crystal & symmetry & theory & bulk modulus B [GPa] \\
\hline
Ag$_{3}$TiZn$_{4}$ & P4/mmm & r²SCAN & 109 \\
HfSi & Cmcm & GGA-PBEsol & 162 \\
Mg2MoO4 & P4122 & r2SCAN+U & 151 \\
Al$_{4}$FeGe$_{2}$Sc$_{2}$ & I4/mmm & r²SCAN & 99 \\